DFT results

At the PBEsol, with HSE06's band energies level, Li2BaSiSe4 (space group No. 121) (carriers: holes) shows a percentage of hole resistivity due to acoustic phonon scattering (rounded to the nearest 5%) of 0.00 % and a hole DOS effective mass from the HSE06 band structure of 0.74 m0.